We ran DFT (r2SCAN) on MnCo5Zn4 in P4/mmm and found that its magnetic moment per formula unit is 3.43 μB.
We ran r2SCAN+U on UZn2KCl8 in #148 and found that its magnetic moment per formula unit is 3.0 μB.
When Sr2EuPtO6 in P21/c is calculated with DFT (r2SCAN), the magnetic moment per formula unit is 5.0 μB.
We ran DFT (PBEsol) on EuNiZnAl2 in I4mm (remark: another spin order may be lower) and found that its magnetic moment per formula unit is 6.81 μB.
We ran DFT (r2SCAN) on CoPd in Pmmm (remark: another spin order may be lower) and found that its magnetic moment per formula unit is 2.22 μB.
We ran hybrid DFT (HSE06) on Na2SiTeO6 in #146 and found that its magnetic moment per formula unit is 0.00 μB.
We ran DFT (r2SCAN) on Ti3W3C2N4 in P63/mmc and found that its magnetic moment per formula unit is 0.00 μB.
When Hf3H2F10 in P-1 is calculated with DFT (r2SCAN), the magnetic moment per formula unit is 0.00 μB.
When VGeO4 in I41md is calculated with optB88-vdW+U (remark: other calculations of this phase find no net moment), the magnetic moment per formula unit is 1.00 μB.
We ran DFT (r2SCAN) on Pb2Au2Pd in #166 and found that its magnetic moment per formula unit is 0.00 μB.
We ran DFT (r2SCAN) on Rh4Zr4Si7 in #139 and found that its magnetic moment per formula unit is 0.00 μB.
We ran PBEsol+SOC on potassium ferrate(V) in #139 (remark: another spin order may be lower) and found that its magnetic moment per formula unit is 4.99 μB.